DFT results

When crystalline Mo₃ZrC₄ on top of a-HfSiO₄ is calculated with r2SCAN with HSE06 band edges (remark: a learned potential made the glass; doubtful), the p-type Schottky barrier height is 4.214 eV. We ran PET-MAD-S 1.6 (machine-learned potential) on In₄Ga₂B₂As₇N [Cm, monoclinic] (far pair) and found that its binding energy E_b of the defect pair (negative for attraction) is -0.039 eV. When Pt₄InSn [Cm, monoclinic] is calculated with r2SCAN, the total magnetic moment per atom is 0.0 Bohr magnetons per atom. When CaYCu₄ [F-43m, cubic] is calculated with PBEsol, the lowest ω_opt(Γ) (< 0 if imaginary) is 100.9 cm⁻¹. When Gd(OH)S [P2₁/m, monoclinic] is calculated with r2SCAN, the Bader volume averaged over Gd sites is 15.8 Å³, the Bader volume averaged over O sites is 15.0 Å³, the Bader volume averaged over H sites is 2.7 Å³ and the Bader volume averaged over S sites is 30.9 Å³. We ran r2SCAN on Nb₃Al₂C [P4₁32, cubic] (at 600 K) (remark: metallic, and in good metals electrons carry most of the heat; the lattice part leaves out scattering by electrons, so may be too high) and found that its phonon thermal conductivity (κ_ph) is 6.3 W m⁻¹ K⁻¹, its lattice thermal conductivity κ_pure of isotopically pure material is 6.4 W m⁻¹ K⁻¹, its lattice contribution to the thermal conductivity with 100 nm grains is 4.4 W m⁻¹ K⁻¹, its phononic thermal diffusivity is 2.4 mm²/s, its constant-volume volumetric heat capacity ρc_v is 2.65 MJ/(m³ K) and its heat-capacity-weighted phonon–phonon linewidth in per cent of frequency is 0.74. When the tetragonal Bi₂OS₂(001)/rhombohedral YOF(0001) interface is calculated with r2SCAN+rVV10, the work of interfacial separation is 0.31 J m-2, the shortest interfacial contact distance is 3.03 angstrom and the interface dipole Δ is -0.01 eV. We ran r2SCAN+U on MnH₂P₂O₇ [C2/c, monoclinic] and found that its shear modulus μ is 34 GPa and its modulus of elasticity is 86 GPa. We ran r2SCAN+rVV10 on the hexagonal MgTe(11-20)/cubic BaO(100) interface and found that its work of interfacial separation is 0.861 J m-2, its shortest interfacial contact distance is 1.95 angstrom and its interface dipole Δ is 2.69 eV. When NaSbTe₂ [C2/c, monoclinic] is calculated with PBEsol, the mass density is 5.389 g/cc, the mean nearest-neighbour (NN) spacing is 2.938 angstrom, the length of lattice vector a is 8.641 angstrom, the b is 8.882 angstrom, the unit-cell parameter c is 7.674 angstrom and the lattice angle β of the conventional cell is 123.2 degrees. Experimentally, NaSbTe2 (cubic, Fm-3m) has a density of 5.24 g/cm³ (calculated from lattice parameters; quenched, metastable). When the v_Ag defect in β-AgVO₃ [Cm, monoclinic] (site 2a at 0.3 0 0.91) is calculated with r2SCAN with HSE06 band edges (remark: further charges may be stable), the E_ZPL (electron capture, initial charge 0) is 2.30 eV, the d_FC (electron capture, initial charge state 0) is 0.44 eV, the average phonon energy for electron capture in charge state 0 is 63 meV, the lower-bound Huang-Rhys factor for capture of an electron by the defect with charge 0 is 6.9, the classical barrier for electron capture by multiphonon emission at a center of charge 0 is 1.97 eV and the PL band maximum ħω_max for radiative capture of a CBM electron in charge state 0 is 1.86 eV. We ran r2SCAN on LiAc₂RuO₆ [C2/m, monoclinic] and found that its average spin moment m_s per Ru site including the moments it induces is 2.92 μ_B. We ran r2SCAN on Ni₂Pt₅Ge [Pbam, orthorhombic] and found that its average QTAIM charge of Ni is 0.53 e, its average QTAIM charge of Pt is -0.37 e and its average QTAIM charge of Ge is 0.82 e. We ran r2SCAN on Mn₃FeRh₂As₃ [Amm2, orthorhombic] and found that its plasma frequency is 2.33 eV, its Fermi velocity v_F (rms) is 2.67 ×10⁵ m/s, its electrical resistivity times electron MFP is 26.0 ×10⁻¹⁶ Ω m², its smallest principal plasma frequency is 1.94 eV, its ω_p,max is 2.89 eV and its resistivity × MFP along the best axis is 17.9 ×10⁻¹⁶ Ω m². We ran r2SCAN+DMFT at 600 K on Rb₂Mn₃S₄ [Ibam, orthorhombic] and found that its relative DMFT spectral weight of the magnetic ions at the poorer gap edge (taken as 0 for no gap or a gap set by a wide band) is 41 %. We ran r2SCAN on ScV₄Ru₅ [P4/mmm, tetragonal] and found that its (ρλ)_max (worst transport axis) is 56.5 ×10⁻¹⁶ Ω m².